Simulation summary

Q: What does DD-RSH-CAM with spin-orbit coupling give for K2GeSe3 in P-1?
A: The theoretical DD-RSH-CAM direct–fundamental gap difference E_g,dir − E_g is 0.13 eV.

Task: estimate the DD-RSH-CAM with spin-orbit coupling result for Cd3Se2S in Cc.
Answer: theoretical DD-RSH-CAM direct–fundamental gap difference E_g,dir − E_g 0.00 eV